compound, symmetry, functional, result
titanium copper nickel boride (Ti₂Cu₄Ni₂B), I4/mmm, PBEsol+DMFT, electronic specific-heat coefficient γ 34.515 mJ/(mol K²)
BaSn₂ intermetallic, P3̄m1, r2SCAN meta-GGA, phonon entropy Sph(50 K) 28.5 J/(mol K); phonon entropy Sph(100 K) 65.7 J/(mol K); phonon entropy Sph(200 K) 113.1 J/(mol K); phonon entropy Sph(298 K) 141.9 J/(mol K); phonon entropy Sph(600 K) 193.8 J/(mol K); phonon entropy Sph(1000 K) 231.9 J/(mol K)